compound  symmetry  functional  width of the photon-energy range with hyperbolic dispersion [eV]  average interband dielectric loss factor ε″ over the 800–2500 nm band
scandium nickel boride Sc2Ni3B6  Cmmm  DFT-r2SCAN  0.00  37
BaIrAl2 intermetallic  R3m  DFT-r2SCAN  0.08  30